With r2SCAN+U+rVV10, we obtain for sodium manganese(III) oxide (NaMnO2) (space group Pnnm) a net magnetic moment of 0.00 μB per formula unit.

With r2SCAN, we obtain for Mo7WK7O24 (space group R3m) a net magnetic moment of 0.00 μB per formula unit.

With r2SCAN, we obtain for Al6Ni6Zr (space group Immm) a net magnetic moment of 0.67 μB per formula unit.

Calculations on FeCo5 (space group P4/mmm) with r2SCAN yield a net magnetic moment of 11.82 μB per formula unit.

With r2SCAN+U, we obtain for Mn4CaO8 (space group C2/m) a net magnetic moment of 14.00 μB per formula unit.

Calculations on MnZnO2 (space group I-42d) with LDA yield a net magnetic moment of 0.00 μB per formula unit.

With revPBE, we obtain for CrMnBa2O6 (space group P4/mmm) (remark: another spin order may be lower) a net magnetic moment of 5.0 μB per formula unit.

With r2SCAN+rVV10, we obtain for niobium tetratelluride (NbTe4) (space group P4/mcc) a net magnetic moment of 0.00 μB per formula unit.